Calculated properties

Within TASK, Mg₄Ca₂Se₃S₃ (P2/c, No. 13) (2 + 2 superlattice) is found to have a hole effective mass mh* harmonically averaged over directions of 0.593 m0.

Within r2SCAN, TiZr₃O₈ (P4̄3m, No. 215) (at 2.5 GPa) (remark: doubtful) is found to have a hole effective mass mh* harmonically averaged over directions of 2.360 m0.

PdGeS2Se (C2/m) (-0.75% biaxial strain in the (010) plane) was studied in rev-vdW-DF2, where its hole effective mass mh* harmonically averaged over directions equals 1.301 m0, its strain energy equals 0.453 meV per atom and its avg. in-plane stress (+ = tension) equals -0.328 GPa.

NiBeMg₅S₈ (Immm, No. 71) was studied in TASK, where its hole effective mass mh* harmonically averaged over directions equals 0.909 m0.

Within r2SCAN, Cs₄Ge₂Cl₄IBr₃ (Amm2, No. 38) is found to have a hole effective mass mh* harmonically averaged over directions of 0.283 m0 and a median of the optical transition energies of 6.223 eV.

Within r2SCAN+D3(BJ), HgCdC₂N₄ (R3̄m, No. 166) (1 + 1 superlattice) (remark: doubtful) is found to have a hole effective mass mh* harmonically averaged over directions of 0.670 m0.

Within PBEsol, AlGaCaSe₄ (Cmcm, No. 63) (remark: doubtful) is found to have a hole effective mass mh* harmonically averaged over directions of 1.127 m0.

Zr₂PbBaO₆ (Imm2, No. 44) was studied in LDA (remark: doubtful), where its hole effective mass mh* harmonically averaged over directions equals 1.377 m0.

NbAlO₄ (P2/c, No. 13) was studied in PBEsol (remark: doubtful), where its hole effective mass mh* harmonically averaged over directions equals 2.067 m0.

Within HSE06, Sn₃Au₄GeAs₄ (P1, No. 1) is found to have a hole effective mass mh* harmonically averaged over directions of 0.204 m0 and an excess enthalpy over a mechanical mixture of C2 AuSnAs and C2 AuGeAs of 7.126 meV per atom.

Within HSE06+D3, C6H4BrNO (P21/c) (remark: doubtful) is found to have a hole effective mass mh* harmonically averaged over directions of 3.790 m0.

Within PBEsol, Mg2SnGeAs4 (I-4) is found to have a hole effective mass mh* harmonically averaged over directions of 0.134 m0, a modulus of rigidity (Hill average) of 23.04 GPa, a Young's modulus (Voigt–Reuss–Hill average) of 60.47 GPa, an elastic stiffness constant C11 of 76.36 GPa, an elastic stiffness constant C12 of 42.31 GPa and an elastic stiffness constant C13 of 44.68 GPa.

KSnAs (R3m) was studied in r2SCAN, where its hole effective mass mh* harmonically averaged over directions equals 0.367 m0.

SrZnSi2O6 (R-3) was studied in PBEsol (remark: doubtful), where its hole effective mass mh* harmonically averaged over directions equals 1.889 m0.

Within rVV10, C8H18N2Te4 (C2/m) is found to have a hole effective mass mh* harmonically averaged over directions of 1.152 m0.

Within r2SCAN+D4, C₈H₉IN₂O₃ (P1̄, No. 2) is found to have a hole effective mass mh* harmonically averaged over directions of 4.082 m0.

Within r2SCAN, Ag₃BrI₂ (Imm2, No. 44) is found to have a hole effective mass mh* harmonically averaged over directions of 0.547 m0, a modulus of rigidity (Hill average) of 4.16 GPa, a Young's modulus (Voigt–Reuss–Hill average) of 11.93 GPa, a polycrystalline Poisson's ratio ν (Hill average) of 0.434 and an aggregate compressional wave velocity VP of 2.567 km s⁻¹.

In₂KClBr₂ (I4/mmm, No. 139) was studied in r2SCAN, where its hole effective mass mh* harmonically averaged over directions equals 0.381 m0.

Within PBEsol, PbGe₄SSe₄ (R3m, No. 160) (remark: doubtful: the gap is so narrow that the bands may be inverted) is found to have a hole effective mass mh* harmonically averaged over directions of 0.189 m0.

Pb5S4Se (C2/m) was studied in r2SCAN (remark: doubtful), where its hole effective mass mh* harmonically averaged over directions equals 0.147 m0.

Within BEEF-vdW, TlHCl2 (R-3m) is found to have a hole effective mass mh* harmonically averaged over directions of 3.058 m0, an elastic stiffness constant C11 of 11.26 GPa, an elastic stiffness constant C12 of 8.98 GPa, an elastic stiffness constant C13 of 10.44 GPa and an elastic stiffness constant C33 of 19.20 GPa.

CaGeSe₂O₈ (R3̄m, No. 166) was studied in LDA, where its hole effective mass mh* harmonically averaged over directions equals 1.795 m0.

MgK₂Rb₂P₂ (R3̄m, No. 166) was studied in r2SCAN, where its hole effective mass mh* harmonically averaged over directions equals 2.174 m0, its modulus of rigidity (Hill average) equals 7.13 GPa, its Young's modulus (Voigt–Reuss–Hill average) equals 18.55 GPa, its elastic stiffness constant C11 equals 27.42 GPa and its elastic stiffness constant C12 equals 11.73 GPa.

Within LDA, C₈H₇BrO₂ (P1̄, No. 2) (remark: doubtful) is found to have a hole effective mass mh* harmonically averaged over directions of 3.685 m0.